DFT results

| Compound | Space group | System | Functional | Result |
|---|---|---|---|---|
| CsNO2 | P3121 | O vacancy | DD-RSH-CAM | (2+/+) CTL above the VBM 0.22 eV; (2+/+) CTL below the CBM 7.48 eV; (+/0) CTL above the VBM 3.59 eV; (+/0) CTL below the CBM 4.11 eV |
| cubic Sc2O3 | Ia-3 | interstitial Ta | DFT-HSE06 | (2+/+) CTL above the VBM 3.93 eV; (2+/+) CTL below the CBM 1.78 eV; (+/0) CTL above the VBM 4.29 eV; (+/0) CTL below the CBM 1.42 eV; (0/-) CTL above the VBM 5.14 eV; (0/-) CTL below the CBM 0.57 eV |
| GaY3S6 | Cmc21, No. 36 | antisite Y on the Ga sublattice | r2SCAN with HSE06 band edges | (0/2-) CTL above the VBM 2.66 eV; (0/2-) CTL below the CBM 0.43 eV |
| ordered TiRhSb0.5As0.5 | Pm, No. 6 | N replacing As, 1a site at (0.25, 0, 0.24) | r2SCAN with HSE06 band edges | (3-/4-) CTL above the VBM 1.15 eV; (3-/4-) CTL below the CBM 0.35 eV |